We ran r²SCAN+rVV10 on Tl₃Br₇F (Cm) and found that its energy above the ground-state hull is 79 meV atom⁻¹, its cohesive energy of the solid is 2.38 eV per atom, its DOS at E_F is 0.23 per eV per atom, its band-structure Sommerfeld coefficient γ_band is 5.9 mJ/(mol K²), its density ρ is 5.86 g/cm^3 and its formation energy per atom including spin-orbit coupling is -0.693 eV per atom. When Ti2PdCu3 (C2/c) is calculated with DFT (r2SCAN), the energy above the ground-state hull is 79 meV atom⁻¹, the cohesive energy of the solid is 4.41 eV per atom, the DOS at E_F is 0.84 per eV per atom, the band-structure Sommerfeld coefficient γ_band is 11.88 mJ/(mol K²) and the density ρ is 7.98 g/cm^3. We ran DFT (r2SCAN) on LaPd5Ge2 (Immm) and found that its energy above the ground-state hull is 29 meV atom⁻¹, its cohesive energy of the solid is 4.73 eV per atom, its DOS at E_F is 0.39 per eV per atom, its band-structure Sommerfeld coefficient γ_band is 7.28 mJ/(mol K²) and its density ρ is 9.57 g/cm^3. We ran DFT (r2SCAN) on MgHfIrPt (I-4m2) and found that its energy above the ground-state hull is 23 meV atom⁻¹, its cohesive energy of the solid is 6.18 eV per atom, its DOS at E_F is 0.23 per eV per atom, its band-structure Sommerfeld coefficient γ_band is 2.16 mJ/(mol K²), its density ρ is 14.97 g/cm^3 and its formation energy per atom including spin-orbit coupling is -0.949 eV per atom. When Ba₂MgIn₇ (P-4m2) is calculated with DFT (r2SCAN), the energy above the ground-state hull is 2 meV atom⁻¹, the cohesive energy of the solid is 2.76 eV per atom, the DOS at E_F is 0.27 per eV per atom, the band-structure Sommerfeld coefficient γ_band is 6.3 mJ/(mol K²) and the density ρ is 6.15 g/cm^3. We ran DFT (r2SCAN) on In₄Ga₃Sn₂ (C2/c) and found that its energy above the ground-state hull is 87 meV atom⁻¹, its cohesive energy of the solid is 2.65 eV per atom, its DOS at E_F is 0.39 per eV per atom, its band-structure Sommerfeld coefficient γ_band is 8.28 mJ/(mol K²), its density ρ is 6.82 g/cm^3 and its formation energy per atom including spin-orbit coupling is 0.088 eV per atom. When CrCoPt6 (P4/mmm) is calculated with DFT (r2SCAN), the energy above the ground-state hull is 1 meV atom⁻¹, the cohesive energy of the solid is 5.52 eV per atom, the DOS at E_F is 1.20 per eV per atom, the band-structure Sommerfeld coefficient γ_band is 22.64 mJ/(mol K²), the density ρ is 18.16 g/cm^3 and the formation energy per atom including spin-orbit coupling is -0.215 eV per atom. We ran DFT (r2SCAN) on VAl₁₄ (P4₂/mnm) and found that its energy above the ground-state hull is 93 meV atom⁻¹, its cohesive energy of the solid is 3.66 eV per atom, its DOS at E_F is 0.42 per eV per atom, its band-structure Sommerfeld coefficient γ_band is 14.8 mJ/(mol K²) and its density ρ is 2.99 g/cm^3. When Sc₂Rh₃Ga (P-3m1) is calculated with DFT (r2SCAN), the energy above the ground-state hull is 15 meV atom⁻¹, the cohesive energy of the solid is 5.57 eV per atom, the DOS at E_F is 0.15 per eV per atom, the band-structure Sommerfeld coefficient γ_band is 2.10 mJ/(mol K²) and the density ρ is 8.44 g/cm^3. When Ba₃Ni₃Zn (Cmcm) is calculated with DFT (r2SCAN), the energy above the ground-state hull is 119 meV atom⁻¹, the cohesive energy of the solid is 3.04 eV per atom, the DOS at E_F is 0.80 per eV per atom, the band-structure Sommerfeld coefficient γ_band is 13.23 mJ/(mol K²) and the density ρ is 6.23 g/cm^3. We ran DFT (r2SCAN) on LaNiCu₂ (R3m) and found that its energy above the ground-state hull is 25 meV atom⁻¹, its cohesive energy of the solid is 4.28 eV per atom, its DOS at E_F is 0.50 per eV per atom, its band-structure Sommerfeld coefficient γ_band is 4.76 mJ/(mol K²) and its density ρ is 7.52 g/cm^3. When Mg₄Ag₂In₅ (P2/m) is calculated with DFT (r2SCAN), the energy above the ground-state hull is 0.0 meV atom⁻¹, the cohesive energy of the solid is 2.37 eV per atom, the DOS at E_F is 0.31 per eV per atom, the band-structure Sommerfeld coefficient γ_band is 7.9 mJ/(mol K²) and the density ρ is 6.13 g/cm^3. When Sr₃IrGa (Pmmn) is calculated with DFT (r2SCAN), the energy above the ground-state hull is 110 meV atom⁻¹, the cohesive energy of the solid is 3.37 eV per atom, the DOS at E_F is 0.61 per eV per atom, the band-structure Sommerfeld coefficient γ_band is 7.15 mJ/(mol K²), the density ρ is 5.51 g/cm^3 and the formation energy per atom including spin-orbit coupling is -0.285 eV per atom. When HfZrIr (Pnma) is calculated with DFT (r2SCAN), the energy above the ground-state hull is 0.0 meV atom⁻¹, the cohesive energy of the solid is 7.20 eV per atom, the DOS at E_F is 0.72 per eV per atom, the band-structure Sommerfeld coefficient γ_band is 5.10 mJ/(mol K²), the density ρ is 12.66 g/cm^3 and the formation energy per atom including spin-orbit coupling is -0.822 eV per atom. When RhZn₄ (I4/m) is calculated with DFT (r2SCAN), the energy above the ground-state hull is 40 meV atom⁻¹, the cohesive energy of the solid is 2.55 eV per atom, the DOS at E_F is 0.31 per eV per atom, the band-structure Sommerfeld coefficient γ_band is 3.65 mJ/(mol K²) and the density ρ is 8.89 g/cm^3. When YZrS (P4/nmm) is calculated with DFT (r2SCAN), the energy above the ground-state hull is 48 meV atom⁻¹, the cohesive energy of the solid is 5.72 eV per atom, the DOS at E_F is 0.43 per eV per atom, the band-structure Sommerfeld coefficient γ_band is 3.06 mJ/(mol K²) and the density ρ is 5.17 g/cm^3.